[r²SCAN] cubic trinickel phosphide (Ni₃P) (Pm3̄m): unit cell volume = 41.68 Å³, number of formula units Z = 1
[MACE-MPA-0 (machine-learned potential)] ferroelectric orthorhombic hafnia: unit cell volume = 134.9 Å³, number of formula units Z = 4, volume per atom = 11.24 Å³
[LDA] half-Heusler MgPtSb (F4̄3m): unit cell volume (12 atoms) = 245.8 Å³
[PBEsol] tetragonal Fe₆ZnGe (P4/mmm): unit cell volume (Z = 1) = 92.63 Å³
[BEEF-vdW] half-Heusler ScPtSb: unit cell volume (12 atoms) = 264.1 Å³, volume per atom = 22.01 Å³
[PBEsol] monoclinic AlInB₄N₂Sb₄ (Cm): unit cell volume = 396.3 Å³, number of formula units Z = 2, volume per atom = 16.51 Å³
[r²SCAN] monoclinic Ba₂Au₂Ge (C2/m): unit cell volume (20 atoms) = 617.0 Å³
[HSE06] cubic TaIrTiAl (F4̄3m) (remark: not the ground state): unit cell volume = 249.5 Å³, number of formula units Z = 4, volume per atom = 15.60 Å³
[PW91] cubic RuSi₂ (Fm3̄m): unit cell volume = 184.5 Å³, number of formula units Z = 4
[PET-OMat-S (machine-learned potential)] monoclinic Sc₂TiC₂ (C2/m): unit cell volume = 292.1 Å³, number of formula units Z = 4, volume per atom = 14.61 Å³
[r²SCAN] tetragonal Lu₅Si₄ (P4₁2₁2): unit cell volume (Z = 4) = 759.6 Å³
[vdW-DF2] rock-salt barium selenide (Fm3̄m): unit cell volume = 315.6 Å³, number of formula units Z = 4
[PBE] tetragonal Na₃AsSe₄ (P4̄2₁c): unit cell volume = 412.4 Å³, number of formula units Z = 2, volume per atom = 25.77 Å³
[r²SCAN] trigonal Hf₂NiGe₂PS (P3̄m1): unit cell volume (Z = 2) = 263.5 Å³
[r2SCAN+rVV10] HgSnSe (Cmme): unit cell volume (Z = 4) = 318.6 Å³, volume per atom = 26.55 Å³
[PET-MAD-S 1.6 (machine-learned potential)] B3Al3PSb5 (P3m1): unit cell volume (Z = 1) = 264.3 Å³
[PBE] orthorhombic ZrMoNi₆ (Pmm2): unit cell volume (8 atoms) = 100.2 Å³, volume per atom = 12.52 Å³
[r²SCAN] hexagonal Hf₄AuGeN₂ (P6̄m2): unit cell volume (8 atoms) = 124.0 Å³
[r²SCAN] orthorhombic RbMnHfS₃ (Cmcm): unit cell volume (Z = 4) = 558.0 Å³
[r²SCAN] tetragonal Ta₃Ti₂C₅ (I4/mmm): unit cell volume (20 atoms) = 216.1 Å³
[r²SCAN] orthorhombic yttrium scandate (YScO₃) (Pnma): unit cell volume = 246.3 Å³, number of formula units Z = 4
[PBEsol] SnSi5 (P3m1): unit cell volume = 133.1 Å³, number of atoms in the cell = 6
[r2SCAN+rVV10] rhombohedral Rh₃InSnSe₂ (R3̄m): unit cell volume (hexagonal axes, Z = 3) = 389.1 Å³
[PET-MAD-S 1.6 (machine-learned potential)] tetragonal YCd₂Al₂ (I4/mmm): unit cell volume (10 atoms) = 216.6 Å³
[WC] rhombohedral In₂Ga₂Al₃Sb₇ (R3m): unit cell volume (hexagonal axes) = 1283 Å³, number of atoms in the cell = 42, volume per atom = 30.55 Å³
[r2SCAN+rVV10] PuH2Br6 (C2/c): unit cell volume (36 atoms) = 1035 Å³, volume per atom = 28.75 Å³
[PBE] monoclinic Cu₂SnTe₃ (Cc): unit cell volume = 711.4 Å³, number of formula units Z = 4
[r2SCAN+U] tetragonal RbCuCl₂F (I4/mcm): unit cell volume (Z = 4) = 434.6 Å³
[r²SCAN] cubic Cs₂RhPdH₆ (Fm3̄m): unit cell volume (40 atoms) = 571.2 Å³, volume per atom = 14.28 Å³
[r²SCAN] tetragonal NiPd₃ (P4/mmm): unit cell volume = 55.80 Å³, number of atoms in the cell = 4
[PBEsol] monoclinic InBiS₂ (C2/m): unit cell volume = 406.6 Å³, number of atoms in the cell = 16
[r²SCAN] Al23Ge6MoO48 (Pm): unit cell volume = 781.6 Å³, number of formula units Z = 1